{"formula": "ScIrGa", "sg": "P-6m2", "xc": "r²SCAN", "unit cell volume [Å³]": 50.09, "number of atoms in the cell": 3, "volume per atom [Å³]": 16.70}